Simulation summary

Q: What does r²SCAN give for the (110) facet of NiGa2O4 [#74]?
A: The surface energy per unit area is 1.61 J/m^2.